Simulation summary

| Compound | Symmetry | Case | Functional | Remark | Formation energy with Fermi level in mid gap [eV] |
|---|---|---|---|---|---|
| SrBiS2F | P4/nmm | F on S's site, site 2c at 0.25 0.25 0.81, in the growth that favours it most | r2SCAN+rVV10 with HSE06 band edges | further charges may be stable; By its imaginary polar vibration the perfect crystal would distort at 0 K, and these numbers are for the undistorted form | 0.27 |